* Co-Au-Sn compound Co$_{3}$AuSn$_{2}$ in P$\bar{3}$m1, (10$\bar{1}$0) facet, film 3.7 angstroms in thickness: PBEsol+DMFT electronic heat capacity coefficient γ 250.92 mJ/(mol K²)
* GaAlSe3 in R3c: r2SCAN lowest optical phonon at the zone centre (negative if imaginary) 81.87 cm⁻¹, mean linear thermal expansion coefficient at 300 K 11.93 10⁻⁶/K, mean Grüneisen parameter at 300 K 1.542, heat capacity at constant pressure at 300 K 119.10 J/(mol K), entropy at 298.15 K 166.15 J/(mol K)
* Ni-Bi compound NiBi$_{4}$ in P4/nbm, (100) facet, film 9.7 angstroms in thickness: PBEsol+DMFT electronic heat capacity coefficient γ 5.760 mJ/(mol K²)
* Co$_{0.4}$Fe$_{0.4}$Y$_{0.2}$ glass: r2SCAN (remark: a learned potential made the glass) vibrational entropy at 300 K 3.96 k_B per atom, zero-point energy 32.4 meV/atom
* MgHg$_{2}$Te$_{3}$ (magnesium mercury telluride) in Cc: r2SCAN+rVV10 vibrational entropy (50 K) 78.0 J/(mol K), vibrational entropy (100 K) 147.0 J/(mol K), vibrational entropy (200 K) 237.0 J/(mol K), vibrational entropy (298 K) 294.0 J/(mol K), vibrational entropy (600 K) 397.2 J/(mol K), vibrational entropy (1000 K) 472.8 J/(mol K)
* Zr-Co compound ZrCo$_{5}$ in P6/mmm: r2SCAN energy above hull 73 meV/atom, cohesive energy 4.97 eV/atom, states at Fermi level 1.07 per eV per atom, unenhanced Sommerfeld coefficient 15.18 mJ/(mol K²), density 8.27 g/cm³
* Mg-Hf-Ti-Ni compound Mg$_{3}$HfTi$_{2}$Ni$_{6}$ in Cmmm: PBEsol+DMFT electronic heat capacity coefficient γ 23.44 mJ/(mol K²)
* Sc3Zr2N5 in C2/m: r2SCAN, harmonic ratio of the lowest phonon gap's upper edge to its lower (1 if there is no gap) by r2SCAN 1.13, zero-point energy by r2SCAN 68.2 meV per atom, vibrational entropy at 298 K by r2SCAN 161 J/(mol K)
* ZrTiMoCo in P4mm: PBEsol+DMFT electronic heat capacity coefficient γ 13.916 mJ/(mol K²)
* Ge$_{29}$Sb$_{18}$Se$_{53}$ glass: r2SCAN+rVV10 (remark: a learned potential made the glass) vibrational entropy at 300 K 5.05 k_B per atom, zero-point energy 25.0 meV/atom
* Zr-Ru-Pt-Zn compound ZrRuPtZn in F$\bar{4}$3m: r2SCAN energy above hull 0.0 meV/atom, cohesive energy 5.49 eV/atom, states at Fermi level 0.10 per eV per atom, unenhanced Sommerfeld coefficient 0.96 mJ/(mol K²), density 11.94 g/cm³, formation energy with spin-orbit coupling -0.694 eV/atom
* Sc4PdAu3 in Pmmm: r2SCAN energy above hull 7 meV/atom, cohesive energy 4.68 eV/atom, states at Fermi level 0.62 per eV per atom, unenhanced Sommerfeld coefficient 11.68 mJ/(mol K²), density 9.58 g/cm³, formation energy with spin-orbit coupling -0.891 eV/atom